Calculated properties

| Crystal | Space group | Theory | Result |
|---|---|---|---|
| monoclinic Si4Sn3Ge | Pm, No. 6 | DFT (PBE) | volume of the conventional unit cell 426.2 Å³; number of atoms in the cell 16; volume per atom 26.64 Å³ |
| tetragonal NbNi2 | I4/mmm, No. 139 | vdW-DF3-opt1 | volume of the unit cell (6 atoms) 77.19 Å³ |
| orthorhombic Ho2S3 | Pnma, No. 62 | DFT (PBE) | unit-cell volume (Z = 4) 426.6 Å³ |
| tetragonal CaCu4P3 | P4/mmm, No. 123 | r2SCAN meta-GGA | cell volume 117.0 Å³; number of atoms in the cell 8 |
| tetragonal PbHgSTe | P4/mmm, No. 123 | DFT (PBEsol) | unit cell volume 107.5 Å³; number of formula units Z 1 |
| monoclinic NaMn(SeO4)2 | C2/m, No. 12 | r2SCAN meta-GGA | cell volume 315.4 Å³; number of atoms in the cell 24; volume per atom 13.14 Å³ |
| trigonal Ca3Sc2ZrO9 | P-3m1, No. 164 | MACE-MPA-0 (machine-learned potential) | cell volume (15 atoms) 210.5 Å³ |
| ZnIn5 | R32 | MACE-MPA-0 (machine-learned potential) | unit-cell volume (hexagonal axes, Z = 3) 458.8 Å³ |
| RuNiAg2 | P4/mmm | RPBE | cell volume (4 atoms) 62.39 Å³; volume per atom 15.60 Å³ |
| wurtzite CdS | P63mc | r2SCAN+D3 | volume of the conventional unit cell (4 atoms) 100.0 Å³ |
| monoclinic Cu2HgSnSe3Te | Cm, No. 8 | r2SCAN meta-GGA | conventional cell volume (Z = 2) 416.4 Å³ |
| Hg3Zn2STe4 | Cm | HSE06 hybrid DFT | conventional cell volume 612.5 Å³; number of formula units Z 2 |